DFT results

Ta₅VMo₄ intermetallic in P4/mmm; r2SCAN meta-GGA; average Bader volume per Ta atom 16.2 Å3; average Bader volume per V atom 13.2 Å3; average Bader volume per Mo atom 17.9 Å3
CsMn₄O₈ (cesium manganese oxide) in C2/m; r²SCAN+U; average Bader volume per Cs atom 37.3 Å3; average Bader volume per Mn atom 7.1 Å3; average Bader volume per O atom 14.1 Å3
C₃₀H₃₆B₂O₄ in P1̄; r²SCAN+rVV10; average Bader volume per C atom 9.7 Å3; average Bader volume per H atom 6.9 Å3; average Bader volume per B atom 2.2 Å3; average Bader volume per O atom 15.0 Å3
V₃SIBr₆ in Cm; r²SCAN+U+rVV10; average Bader volume per V atom 10.4 Å3; average Bader volume per S atom 28.7 Å3; average Bader volume per I atom 36.6 Å3; average Bader volume per Br atom 32.8 Å3